DFT results

formula; symmetry; case; theory; heat capacity at constant volume (C_v) [MJ/(m³ K)]
tavorite iron fluorosulfate; C2/c; 600 K; r²SCAN+U; 3.04